{"compound": "Tl2PuSbTe4", "space_group": "P2/m", "method": "HSE", "computed E_gap [eV]": 0.52}
{"compound": "Ag2ZrSr", "space_group": "P4/mmm", "method": "GGA-PBEsol", "computed E_gap [eV]": 0.00}
{"compound": "GaMnCu2Te4", "space_group": "I-42m", "method": "HSE", "computed E_gap [eV]": 0.00}
{"compound": "Ac4O2Se3F2", "space_group": "P-3m1", "method": "HSE", "computed E_gap [eV]": 3.29}
{"compound": "CdMgSeS", "space_group": "Pmm2", "system": "-2.25% (001) biaxial strain, out-of-plane dimension fixed", "method": "HSE03", "computed E_gap [eV]": 1.44}
{"compound": "NiRu2W", "space_group": "I4/mmm", "method": "HISS", "computed E_gap [eV]": 0.00}
{"compound": "HfGeO4", "space_group": "I41/amd", "method": "DD-r2SCANH with spin-orbit coupling", "computed E_gap [eV]": 7.45}
{"compound": "Al3Cu5", "space_group": "Cmmm", "method": "rVV10", "computed E_gap [eV]": 0.00}